Computed values

Sc2Mg3Al2 [Cmmm]
functional: r2SCAN
EFG V_zz (Sc): -3.22 ×10²¹ V/m²
quadrupole asymmetry parameter for scandium: 0.16
magnitude of e²qQ/h at the Sc site: 17.1 MHz
highest nuclear quadrupole resonance frequency of scandium: 3.66 MHz
EFG V_zz (Al): 1.72 ×10²¹ V/m²
quadrupole asymmetry parameter for aluminum: 0.43

La2Fe2In [Immm]
functional: r2SCAN
EFG V_zz (In): 8.92 ×10²¹ V/m²
quadrupole asymmetry parameter for indium: 0.10
magnitude of e²qQ/h at the In site: 167 MHz
highest nuclear quadrupole resonance frequency of indium: 27.7 MHz

Ba2SrSbO6 [R-3]
functional: r2SCAN
EFG V_zz (O): 4.01 ×10²¹ V/m²
quadrupole asymmetry parameter for oxygen: 0.41
magnitude of e²qQ/h at the O site: 2.48 MHz
highest nuclear quadrupole resonance frequency of oxygen: 0.721 MHz

Ni5GaSi [P4/mmm]
functional: r2SCAN
EFG V_zz (Ga): -1.37 ×10²¹ V/m²
quadrupole asymmetry parameter for gallium: 0.00
magnitude of e²qQ/h at the Ga site: 5.67 MHz
highest nuclear quadrupole resonance frequency of gallium: 2.84 MHz
EFG V_zz (Si): 0.53 ×10²¹ V/m²
quadrupole asymmetry parameter for silicon: 0.00

CaFe4As3 [Pnma]
functional: r2SCAN
EFG V_zz (Ca): 1.26 ×10²¹ V/m²
quadrupole asymmetry parameter for calcium: 0.88
magnitude of e²qQ/h at the Ca site: 1.25 MHz
highest nuclear quadrupole resonance frequency of calcium: 0.245 MHz

ScCu4Si2 [P42/mnm]
functional: r2SCAN
EFG V_zz (Sc): -1.14 ×10²¹ V/m²
quadrupole asymmetry parameter for scandium: 0.51
magnitude of e²qQ/h at the Sc site: 6.07 MHz
highest nuclear quadrupole resonance frequency of scandium: 1.27 MHz
EFG V_zz (Cu): -0.83 ×10²¹ V/m²
quadrupole asymmetry parameter for copper: 0.40

Sc2Fe2C3 [C2/m]
functional: r2SCAN
EFG V_zz (Sc): 3.92 ×10²¹ V/m²
quadrupole asymmetry parameter for scandium: 0.07
magnitude of e²qQ/h at the Sc site: 20.8 MHz
highest nuclear quadrupole resonance frequency of scandium: 4.47 MHz
EFG V_zz (Fe): -5.06 ×10²¹ V/m²
quadrupole asymmetry parameter for iron: 0.20

Y5TiAs6 [C2/m]
functional: r2SCAN
EFG V_zz (Ti): 0.34 ×10²¹ V/m²
quadrupole asymmetry parameter for titanium: 0.18
magnitude of e²qQ/h at the Ti site: 2.05 MHz
highest nuclear quadrupole resonance frequency of titanium: 0.438 MHz

La3RhCu [P21/c]
functional: r2SCAN
EFG V_zz (Rh): -8.32 ×10²¹ V/m²
quadrupole asymmetry parameter for rhodium: 0.99
EFG V_zz (Cu): -4.34 ×10²¹ V/m²
quadrupole asymmetry parameter for copper: 0.80
magnitude of e²qQ/h at the Cu site: 23.1 MHz
highest nuclear quadrupole resonance frequency of copper: 12.7 MHz

Na4LiCe3O8 [R-3m]
functional: r2SCAN+U
EFG V_zz (Li): 0.06 ×10²¹ V/m²
quadrupole asymmetry parameter for lithium: 0.00
magnitude of e²qQ/h at the Li site: 0.057 MHz
highest nuclear quadrupole resonance frequency of lithium: 0.028 MHz

Ba4CaPo5 [R-3m]
functional: r2SCAN+rVV10
EFG V_zz (Ca): 0.56 ×10²¹ V/m²
quadrupole asymmetry parameter for calcium: 0.00
magnitude of e²qQ/h at the Ca site: 0.552 MHz
highest nuclear quadrupole resonance frequency of calcium: 0.118 MHz

CoGeTe [Pbca]
functional: r2SCAN
EFG V_zz (Co): -1.35 ×10²¹ V/m²
quadrupole asymmetry parameter for cobalt: 0.89
magnitude of e²qQ/h at the Co site: 13.7 MHz
highest nuclear quadrupole resonance frequency of cobalt: 2.69 MHz
EFG V_zz (Ge): -20.6 ×10²¹ V/m²
quadrupole asymmetry parameter for germanium: 0.19

Sc3RuGa2 [P4/mmm]
functional: r2SCAN
EFG V_zz (Ru): 4.14 ×10²¹ V/m²
quadrupole asymmetry parameter for ruthenium: 0.00
magnitude of e²qQ/h at the Ru site: 46.0 MHz
highest nuclear quadrupole resonance frequency of ruthenium: 13.8 MHz
EFG V_zz (Ga): -1.65 ×10²¹ V/m²
quadrupole asymmetry parameter for gallium: 0.00

Fr2LiTlF6 [Fm-3m]
functional: r2SCAN
EFG V_zz (Fr): 0.00 ×10²¹ V/m²
EFG V_zz (Li): 0.00 ×10²¹ V/m²
EFG V_zz (Tl): 0.00 ×10²¹ V/m²
EFG V_zz (F): 11.2 ×10²¹ V/m²
quadrupole asymmetry parameter for fluorine: 0.00

AgInGa11 [C2/m]
functional: r2SCAN
EFG V_zz (Ag): -2.25 ×10²¹ V/m²
quadrupole asymmetry parameter for silver: 0.72
EFG V_zz (In): 9.49 ×10²¹ V/m²
quadrupole asymmetry parameter for indium: 0.45
magnitude of e²qQ/h at the In site: 177 MHz
highest nuclear quadrupole resonance frequency of indium: 29.0 MHz

Mg2ZrRh3 [P4/mmm]
functional: r2SCAN
EFG V_zz (Mg): -0.01 ×10²¹ V/m²
EFG V_zz (Zr): 1.47 ×10²¹ V/m²
quadrupole asymmetry parameter for zirconium: 0.00
magnitude of e²qQ/h at the Zr site: 6.27 MHz
highest nuclear quadrupole resonance frequency of zirconium: 1.88 MHz